Computed values

With r2SCAN with HSE06 band edges, we obtain for crystalline HfYC₂ on top of a-ZrO₂, interfacial oxygen 2 nm⁻² (remark: a learned potential made the glass; doubtful) a p-type Schottky barrier height of 4.399 eV.
Calculations on Cu₄SnGeTe₆ [Cm, #8] (+0.5% uniaxial strain along [010]) with LDA yield a N(E) within ~0.4 eV of E_F of 0.234 states/eV per atom.
Calculations on Ba₂BiFeS₅ [Pnma, #62] (at 600 K) with r2SCAN+rVV10 yield a force from third-order IFCs as % of that from second-order IFCs at classical thermal displacements of 28, a % of heat-carrying phonon scattering from 4ph processes of 9 and a percentage contribution of tunneling to thermal conductivity of 21.
With HSE06 with spin–orbit coupling, we obtain for the interface of InP with Al₀.₁₂₅In₀.₈₇₅As (substrate: InP(110)) a conduction band offset ΔE_c (positive if lower in InP) of -0.224 eV, a valence band offset ΔE_v (positive if lower in Al0.125In0.875As) of -0.536 eV, a calculated band gap E_g of InP of 1.384 eV and a calculated band gap E_g of Al0.125In0.875As of 0.625 eV.
With r2SCAN, we obtain for NbVWMo2 [P21/m] an avg. Bader vol. (Nb) of 14.9 Å³, an avg. Bader vol. (V) of 11.2 Å³, an avg. Bader vol. (W) of 18.5 Å³ and an avg. Bader vol. (Mo) of 16.8 Å³.
With r2SCAN, we obtain for CuInAl [P4/nmm, #129] an abs. cross section per particle volume (small sphere in water, 400–700 nm) of 8.7 μm²/μm³ and an abs. cross section per particle volume (small sphere in water, 700–1350 nm) of 5.2 μm²/μm³.
With HSE06, we obtain for the (310) surface of GeVO4 [I41md] (ending in 2 O over GeV, from the bulk band edges) a surface electron affinity (EA) of 5.2 eV.
With PBE0, we obtain for a C–C defect pair (C_Al–C_Al) in α-aluminium oxide [R3̄c, #167] a (4+/3+) thermodynamic transition level above the valence band edge of 0.44 eV and a (3+/2+) thermodynamic transition level above the valence band edge of 0.63 eV.
Calculations on ScZnGe [P63/mmc] with r2SCAN yield an imaginary part of the dielectric constant due to interband transitions at 3 eV of 15 and an imaginary part of the dielectric constant due to interband transitions at 5 eV of 11.
With r2SCAN+U, we obtain for ScV(PO₄)₂ [C2/m, #12] a Sc RMS displacement per axis at 298 K of 0.075 Å, a V RMS displacement per axis at 298 K of 0.064 Å, a P RMS displacement per axis at 298 K of 0.062 Å and an O RMS displacement per axis at 298 K of 0.080 Å.
Calculations on TiVMoMn [P4mm, #99] with r2SCAN yield an intraband plasma frequency of 3.59 eV, an rms band velocity at the Fermi level of 2.41 ×10⁵ m/s, a bulk resistivity × electron mean free path of 10.5 ×10⁻¹⁶ Ω m², a smallest principal plasma frequency of 1.35 eV, a Drude plasma energy (maximum over directions) of 4.29 eV and a ρλ product along the best axis of 7.46 ×10⁻¹⁶ Ω m².
Calculations on K on the Ba site in BaAs₂O₆ [C2/c, #15] (in the growth that favours it most) with r2SCAN with HSE06 band edges (remark: further charges may be stable) yield a defect formation energy of the 0 charge state for E_F at the valence band edge of 1.46 eV and a defect formation energy of the -1 charge state for E_F at the valence band edge of 2.85 eV.
With HSE06, we obtain for tribarium tungstate [R3̄, #148] a calculated E_gap of 4.5 eV.
Calculations on Nb₆VFe [I4/mmm, #139] with r2SCAN yield a modulus of rigidity of 47.2 GPa, a Young's modulus of 129 GPa, a negative ratio of transverse to axial strain of 0.37, a ρ of 8.29 g/cm3, a bulk modulus of 164 GPa and a universal anisotropy index (5G_V/G_R + K_V/K_R − 6) of 0.43.
Calculations on TiNiIrZn [I-4m2] with r2SCAN yield a mean imaginary dielectric constant ε₂ due to interband transitions at wavelengths of 800 to 2500 nm of 26.
With HSE06, we obtain for PbMnSn₂Cl₈ [P1̄, #2] a calculated smallest direct gap of 3.84 eV and a calculated band-gap energy (incl. SOC) of 3.26 eV.
Calculations on RbTl₂RuF₈ [P2/m, #10] with r2SCAN yield a V_zz at the Ru nucleus of -4.19 ×10²¹ V/m², an EFG asymmetry parameter η at the Ru site of 0.69, a Ru NQCC (absolute value) of 46.6 MHz and a highest nuclear quadrupole resonance frequency of ruthenium of 13.0 MHz.
With r2SCAN+rVV10, we obtain for C₁₆H₁₅ [P1̄, #2] a calculated E_gap of 1.1 eV.
Calculations on Sc3TiW6Si8 [P21] with PBEsol yield a bulk modulus K of 198 GPa.
Calculations on Zn₂MnV₃O₈ [C2/m, #12] with r2SCAN+U and HSE06 (remark: has imaginary modes) yield a high-frequency relative permittivity of 4.65, a refractive index of 2.16, a birefringence δ of 0.116, a sub-gap reflectivity R of 0.134, an electronic polarizability of 19.6 Å³ per formula unit and a wavenumber of the highest-lying longitudinal polar phonon of 718 1/cm.
Calculations on a neutral Zn-site vacancy (5-fold site) in Sr₂Pd₄Zn₃In [P4̄m2, #115] (30-atom cell) with OFR2 yield a N(E) within ~0.4 eV of E_F of 0.393 states/eV per atom.
Calculations on electrons in the conduction band of Ga₃AsSe₃ [Cm, #8] with r2SCAN with spin–orbit coupling (remark: The undoped crystal's own electrons and holes change the coefficient by 10 μV/K or more up to 10¹⁸ per cm³ at 900 K, and the second set's often at heavier doping and lower temperature too. Those values hang on the gap, and on giving electrons and holes the same relaxation time. r2SCAN usually makes a gap too narrow. HSE06 gives these bands a gap of 1.31 eV) yield a Seebeck coefficient α for a doping density of 1e+18/cm³ at 300 K of -242 μV K⁻¹, a Seebeck coefficient α for a doping density of 1e+19/cm³ at 300 K of -89 μV K⁻¹ and a Seebeck coefficient α for a doping density of 1e+20/cm³ at 300 K of -51 μV K⁻¹.
With r2SCAN+rVV10, we obtain for a hexagonal TaSi₂(0001)/hexagonal BN(0001) stack (remark: this method failed a lab check: work of separation) an interface separation energy of 0.496 J m-2.
With DD-RSH-CAM, we obtain for a neutral Se-site vacancy in MoSeTe [P6₃mc, #186] (24-atom cell) a calculated largest energy gap near the Fermi level of 0.348 eV and a calculated HOMO-LUMO energy gap ΔE_HL of 0.348 eV.
With r2SCAN, we obtain for Y3Mg4Ni4 [Immm] an imaginary part of the dielectric constant due to interband transitions at 0.5 eV of 89, an imaginary part of the dielectric constant due to interband transitions at 0.75 eV of 66, an imaginary part of the dielectric constant due to interband transitions at 1 eV of 41, an imaginary part of the dielectric constant due to interband transitions at 1.25 eV of 30, an imaginary part of the dielectric constant due to interband transitions at 1.5 eV of 27 and an imaginary part of the dielectric constant due to interband transitions at 2 eV of 16.
With r2SCAN, we obtain for NbVAu [P1̄, #2] a C44 of 65.2 GPa, a C55 of 48.2 GPa, a C66 of 29.8 GPa, a C14 of -1.7 GPa, a C15 of 4.6 GPa and a C16 of 10.0 GPa.
With r2SCAN, we obtain for IrPTe [Pbca, #61] a calculated E_gap of 1.1 eV.
Calculations on HfTiB4 [Pmmm] with HSE06 yield a ΔE_f of -1.1 eV per atom.
Calculations on Zr2TiIn2 [C2/m] with r2SCAN yield a volume of 21 Å3/atom.
Calculations on CuFe₂(PO₄)₃ [R3̄c, #167] with r2SCAN+U yield an energy above the convex hull of 68 meV atom⁻¹ and a ρ of 3.58 g/cm3.
With r2SCAN+rVV10, we obtain for Fr2CuCl5 [I4mm] an energy above the convex hull of 40 meV atom⁻¹, a ρ of 4.36 g/cm3 and a formation energy with SOC of -1.477 eV per atom.
With r2SCAN, we obtain for magnesium metaphosphate [C2/c, #15] (at 300 K) a κ_L along a in a single 100 nm grain of 1.8 W m-1 K-1, a grain-interior phonon thermal conductivity parallel to b at 100 nm grain size of 1.9 W m-1 K-1 and a c-axis κ_ph within one 100 nm crystallite of 1.7 W m-1 K-1.